Calculated properties

With PET-OMat-S+D3(BJ) (machine-learned potential), we obtain for Al6As6GaIn3Sb4 (C2, #5) a bulk modulus of 58 GPa. With r2SCAN+U, we obtain for In2VO5 (Cmcm) (remark: has imaginary modes) a most imaginary phonon frequency of -228 cm-1 and a highest phonon frequency of 791 cm-1. With r2SCAN+SOC, we obtain for rhombohedral germanium(II) telluride a r2SCAN gap with the coupling of 0.42 eV. In the lab, it shows an optical gap of 0.8 eV (crystalline, approximate absorption edge, probably Burstein-shifted above the true gap). Calculations on Rb2HgCl2F2 (I4/mmm) with r2SCAN+rVV10 yield an energy above hull of 0.0 meV/atom, a cohesive energy of 3.08 eV/atom, a density of 4.70 g/cm³ and a formation energy with spin-orbit coupling of -2.101 eV/atom. Calculations on GaIr2W (P4/mmm, #123) with GGA-PBEsol yield a formation energy of -0.39 eV/atom. With r2SCAN+U, we obtain for CoMnO3 (R-3, #148) (at T = 600 K) a lattice thermal conductivity (a) of 8.8 W/(m K), a lattice thermal conductivity (b) of 8.8 W/(m K) and a lattice thermal conductivity (c) of 6.6 W/(m K). With LDA, we obtain for La3SbBi2 (P-3m1) (remark: without LO-TO splitting) a highest zone-center phonon frequency of 148 cm-1. With HSE, we obtain for O6Os2Pb (P-31m, #162) a theoretical least direct gap of 2.22 eV.